Calculated properties

Formula	Symmetry	Method	Result
TiCoSn	F-43m	HSE06+D3	spin contribution to the Ti magnetic moment 0.00 μ_B; spin contribution to the Co magnetic moment 1.34 μ_B
titanium(III) oxybromide	Pmmn	vdW-DF2	spin contribution to the Ti magnetic moment 0.64 μ_B